Calculated properties

Task: estimate the r2SCAN meta-GGA result for RhRu2 (space group C2/c, #15).
Answer: electron-phonon resistivity at 300 K 11.7 micro-ohm cm

Q: What does r2SCAN meta-GGA give for U3O10H2 (space group P-1, #2)?
A: The Froehlich coupling parameter of the electron polaron is 8.68, the hole Fröhlich coupling constant is 4.88, the h⁺ polaron binding energy is 340 meV and the mean longitudinal optical phonon energy is 65 meV.

Task: estimate the HSE06 hybrid DFT result for Zn2Sc (space group P6/mmm, #191) (-3% biaxial strain in the (0001) plane).
Answer: frequency of the lowest Γ-point optical mode (negative values denote imaginary frequencies) 115.5 cm-1

Q: What does r²SCAN + spin-orbit coupling give for PbCs4Cl6 (space group R-3c, #167)?
A: The energy separation of the spin-split valence bands is 0.00 meV, the valence-band spin-splitting coefficient α is 0.00 eV Å, the conduction-band spin splitting Δc is 0.00 meV and the spin-splitting parameter α of the conduction band is 0.00 eV Å.

Task: estimate the r2SCAN meta-GGA result for a self-trapped hole in Cu2MgSiSeS3 (space group Cm) (remark: no self-trapped carrier was found).
Answer: trapping energy 0.00 eV

Task: estimate the r²SCAN+U result for NiZn2SeO6 (space group C2/c, #15) (at 600 K).
Answer: lattice contribution to the thermal conductivity 5.4 W/(m·K), isotopically pure κph 5.4 W/(m·K), lattice thermal conductivity at a crystallite size of 100 nm 3.5 W/(m·K), phonon thermal diffusivity 1.5 mm²/s, volumetric specific heat at constant volume 3.62 MJ/(m³ K) and heat-capacity-weighted phonon–phonon linewidth in per cent of frequency 3.6

Task: estimate the HSE06 hybrid DFT result for Pu3CdRb4O12 (space group Im-3m, #229).
Answer: calculated VBM–CBM gap 2.00 eV

Task: estimate the r2SCAN meta-GGA result for Ga4CuPd3Sr2 (space group P-4m2, #115).
Answer: average Bader volume of Sr 18.4 Å³, average Bader volume of Pd 23.8 Å³, average Bader volume of Cu 17.5 Å³ and average Bader volume of Ga 17.8 Å³

Q: What does OFR2 give for Sn2Ga2In3 (space group C2/m, #12)?
A: The calculated VBM–CBM gap is 0.00 eV.

Task: estimate the r2SCAN meta-GGA result for InRh3Hf2 (space group P4/mmm, #123).
Answer: average Bader volume of Hf 12.8 Å³, average Bader volume of Rh 20.1 Å³ and average Bader volume of In 16.4 Å³

Task: estimate the r2SCAN meta-GGA result for Mg2PbO4 (space group P4122, #91).
Answer: ion-clamped dielectric constant (r²SCAN) 3.91

Q: What does r²SCAN shifted to the HSE06 gap give for PdAgAsO6 (space group P-31c, #163)?
A: The static refractive index n(0) is 4.39, the optical dielectric constant is 19.2, the real part of the complex refractive index at 589 nm is 1.79, the zero-frequency electronic birefringence Δn(0) is 0.270, the birefringence at 589 nm is 0.871 and the E_onset (direct absorption, α = 1/μm) is 1.11 eV.

Task: estimate the HISS result for Ga5NP4 (space group R3m, #160).
Answer: calculated VBM–CBM gap 0.73 eV

Task: estimate the r²SCAN+rVV10 with HSE06 band edges result for the Cs2ZrCl6(100)/monoclinic BiVO4(010) interface.
Answer: valence-band edge of the film above that of the substrate 0.374 eV and conduction-band edge of the film above that of the substrate 2.16 eV

Task: estimate the MGGAC result for TaBiSr2O6 (space group Fm-3m, #225) (on the lattice of Ba2BiTaO6).
Answer: orientationally averaged effective hole mass (harmonic average) 0.363 m_0

Task: estimate the r²SCAN+rVV10 result for Ag3NbTe4 (space group P-43m).
Answer: magnetization M 0.00 μ_B/atom

Q: What does r2SCAN meta-GGA give for Hg4Pd4La3 (space group Immm, #71)?
A: The calculated VBM–CBM gap is 0.00 eV.

Q: What does r²SCAN+rVV10 give for C14H19NO3S (space group P-1, #2)?
A: The conduction-band effective mass at 29° from the a axis is 9.9 m_0, the electron effective mass along a direction 11° from [101] is 12 m_0 and the effective mass of electrons at an angle of 5° to the crystallographic b axis is 42 m_0.

Q: What does r2SCAN meta-GGA give for ScNiRu (space group Imma)?
A: The shear modulus is 67 GPa and the Young's modulus of elasticity is 178 GPa.

Q: What does r2SCAN meta-GGA give for SnCu6Ge (space group Pmm2, #25)?
A: The imaginary part of the interband dielectric function at 3 eV is 14 and the imaginary part of the interband dielectric function at 5 eV is 7.2.

Q: What does HSE06 + spin-orbit coupling give for the interface of In0.3125Ga0.6875As0.3125Sb0.6875 with InAs0.9375Sb0.0625 (substrate: GaSb(001))?
A: The valence-band edge of the first layer above that of the second layer is 0.406 eV and the calculated energy gap of the second layer is 0.208 eV.

Q: What does r2SCAN meta-GGA give for GaSn3C3N (space group Pm)?
A: The density ρ is 6.613 g cm⁻³, the mean nearest-neighbour distance is 2.099 Å, the unit-cell edge length a is 5.676 Å, the b is 3.498 Å, the c-axis length is 6.019 Å and the β (conventional cell) is 90.14 °.

Task: estimate the r2SCAN meta-GGA result for a (201)-oriented Mg15CaTe8S8 surface (space group C2, #5).
Answer: specific surface energy 0.48 J/m²

Task: estimate the HSE06 hybrid DFT result for Cd4MgSeTe4 (space group Imm2, #44).
Answer: frequency of the lowest Γ-point optical mode (negative values denote imaginary frequencies) 31.67 cm-1